Compound  Space group  Method  Result
monoclinic WMn2O5  C2/c  r²SCAN+U  electron effective mass at 10° from the c axis 0.99 mₑ; b-axis electron effective mass 1.9 mₑ; electron effective mass at 10° from the normal to the bc plane 4.0 mₑ
orthorhombic Cd3TeSe2  Fdd2  r²SCAN+rVV10  me* along c 0.099 mₑ; me* along a 0.10 mₑ; b-axis electron effective mass 0.10 mₑ
ZnMnS2  P3m1  r²SCAN  electron effective mass in the ab plane 4.7 mₑ; me* along c 1.8 mₑ
hexagonal AlSr3N3  P6_3/m  r²SCAN  electron effective mass in the ab plane 0.21 mₑ; me* along c 0.42 mₑ
trigonal ordered Mg0.5Zn0.5S  P3m1  r²SCAN  electron effective mass in the ab plane 0.21 mₑ; me* along c 0.29 mₑ
monoclinic C8H12N2O6  P2_1/c  r²SCAN+rVV10  b-axis electron effective mass 2.9 mₑ
orthorhombic TlRb2Cl3  Immm  r²SCAN+rVV10  b-axis electron effective mass 0.34 mₑ; me* along a 1.3 mₑ; me* along c 6.4 mₑ
orthorhombic Nb2BaNa2O7  Imm2  r²SCAN  me* along c 0.59 mₑ; me* along a 1.3 mₑ
monoclinic NpU2N6  C2/m  r²SCAN  b-axis electron effective mass 0.94 mₑ; electron effective mass at 20° from the c axis 1.4 mₑ; electron effective mass at 20° from the normal to the bc plane 7.9 mₑ
trigonal AgLiI2  P3m1  r²SCAN+rVV10  electron effective mass in the ab plane 0.26 mₑ; me* along c 0.29 mₑ
Na2GaPuBr6  R3  r²SCAN+rVV10  electron effective mass in the ab plane 43 mₑ; me* along c 30 mₑ
MgPt(BO3)2  R-3  r²SCAN  electron effective mass in the ab plane 2.9 mₑ; me* along c 6.2 mₑ
LiInW2O8  C2/c  r²SCAN  conduction-band effective mass at 2° from [101] 1.7 mₑ; b-axis electron effective mass 1.8 mₑ; electron effective mass at 28° from the c axis 11 mₑ
tetragonal NaH4F5  I4_1/a  r²SCAN  electron effective mass in the ab plane 0.63 mₑ; me* along c 0.64 mₑ
monoclinic ScLiGe2O6  P2_1/c  r²SCAN  conduction-band effective mass at 4° from [10−1] 0.49 mₑ; electron effective mass me* at 22° from the (001) normal 0.53 mₑ; b-axis electron effective mass 0.63 mₑ
Zn(NO3)2·2H2O  P21/c  r²SCAN+rVV10  electron effective mass at 2° from the normal to the bc plane 3.1 mₑ; electron effective mass at 2° from the c axis 9.4 mₑ; b-axis electron effective mass 11 mₑ
triclinic C15H13ClN4O  P-1  r²SCAN+rVV10  me* at 15° from a 27 mₑ; electron effective mass at 15° from the c axis 46 mₑ
monoclinic TcTlBr6  C2/m  r²SCAN+rVV10  conduction-band effective mass at 11° from [101] 0.32 mₑ; conduction-band effective mass at 10° from [10−1] 0.68 mₑ; b-axis electron effective mass 3.0 mₑ
NbOF3  Cmcm  r²SCAN+rVV10  me* along c 0.35 mₑ; b-axis electron effective mass 0.61 mₑ
monoclinic ErBr3  C2/m  r²SCAN+rVV10  b-axis electron effective mass 0.72 mₑ; conduction-band effective mass at 9° from [101] 0.91 mₑ; conduction-band effective mass at 11° from [10−1] 1.8 mₑ
monoclinic AuKGeS3  P2_1/c  r²SCAN+rVV10  effective mass of electrons normal to the (100) plane 1.5 mₑ; b-axis electron effective mass 1.8 mₑ; me* along c 2.6 mₑ
monoclinic MgCl2O8  P2_1/c  r²SCAN  b-axis electron effective mass 0.60 mₑ; electron effective mass at 11° from the normal to the bc plane 0.65 mₑ; electron effective mass at 11° from the c axis 0.89 mₑ
triclinic BaK2Br6  P-1  r²SCAN+rVV10  conduction-band effective mass at 18° from [1−10] 2.8 mₑ; conduction-band effective mass at 13° from [110] 15 mₑ; electron effective mass me* at 6° from the (001) normal 47 mₑ
monoclinic HgNd2O4  C2/m  r²SCAN  me* at 16° from a 0.79 mₑ; b-axis electron effective mass 1.2 mₑ; electron effective mass me* at 16° from the (001) normal 3.1 mₑ